- Ca₂Pd₂Sn intermetallic in C2/c: r2SCAN unit cell volume 456.6 Å³, number of atoms in the cell 20
- barium lead hafnium oxide Ba₂PbHfO₆ in R32: HSE06 unit cell volume (hexagonal axes, 60 atoms) 899.4 Å³
- La3Rh9Sn3Si2 in P-62m: r2SCAN unit cell volume 303.3 Å³, number of formula units Z 1
- NaGeAs₃ in P2₁/m: r²SCAN+rVV10 unit cell volume (10 atoms) 241.3 Å³, volume per atom 24.13 Å³